First-principles data

Task: estimate the SOGGA result for rhombohedral Pt$_{4}$GeSe$_{5}$ (R$\bar{3}$m) (remark: doubtful: it includes the strain energy of another functional's geometry).
Answer: E$_{form}$ -0.1 eV atom⁻¹